{"formula": "V5CoSi2", "sg": "P-4m2", "xc": "r2SCAN", "mean atomic volume [A^3/atom]": 12.3}